Computed values

crystal & symmetry & method & distance to the next valence band [eV] \\
\hline
C$_6$H$_{15}$ClN$_4$O$_2$ & P1 & r²SCAN+rVV10 & 0.03 \\
CsRbB2Br8 & P-3 & r²SCAN+rVV10 & 0.00 \\
(C$_{10}$H$_{10}$N$_2$I)(PF$_6$) & C2/m & r²SCAN+rVV10 & 0.39 \\
CsKMg$_2$As$_2$ & P4mm & r²SCAN+rVV10 & 0.00 \\
KTlCdF$_4$ & I4mm & r2SCAN & 0.76 \\
KBr & Pm-3m & r²SCAN+rVV10 & 1.08 \\
PbLa2I2 & P-3m1 & r²SCAN+rVV10 & 0.00 \\
PZT 75/25 & I4mm & r2SCAN & 0.00 \\
SbTeCl & P3m1 & r²SCAN+rVV10 & 0.92 \\
C$_{16}$H$_{15}$NO$_2$ & P$\bar{1}$ & r²SCAN+rVV10 & 0.07 \\
Cs$_3$KMo$_2$S$_8$ & P$\bar{3}$m1 & r²SCAN+rVV10 & 0.01 \\
K4MgCl6 & R-3c & r²SCAN+rVV10 & 0.00 \\